First-principles data

crystal & symmetry & theory & result \\
\hline
Rb$_4$CuGe$_2$O$_7$ & P$\bar{1}$ & r2SCAN+U & field gradient Vzz (Cu) -5.79 ×10²¹ V/m²; field gradient's asymmetry (Cu) 0.22; quadrupole coupling size (Cu) 30.8 MHz; highest NQR line (Cu) 15.5 MHz; field gradient Vzz (Ge) -10.5 ×10²¹ V/m²; field gradient's asymmetry (Ge) 0.63 \\
Cs$_2$Se$_3$S$_2$ & C2/m & r2SCAN+rVV10 & field gradient Vzz (Cs) -5.04 ×10²¹ V/m²; field gradient's asymmetry (Cs) 0.90; quadrupole coupling size (Cs) 0.418 MHz; highest NQR line (Cs) 0.082 MHz; field gradient Vzz (S) 24.0 ×10²¹ V/m²; field gradient's asymmetry (S) 0.39 \\
Ba$_3$GeO$_4$ & Pmn2$_1$ & r²SCAN & field gradient Vzz (Ge) 28.0 ×10²¹ V/m²; field gradient's asymmetry (Ge) 0.65; quadrupole coupling size (Ge) 133 MHz; highest NQR line (Ge) 21.4 MHz \\
Sr$_3$Ni$_2$Ga$_9$ & Immm & r²SCAN & field gradient Vzz (Ni) -0.29 ×10²¹ V/m²; field gradient's asymmetry (Ni) 0.88; quadrupole coupling size (Ni) 1.14 MHz; highest NQR line (Ni) 0.640 MHz \\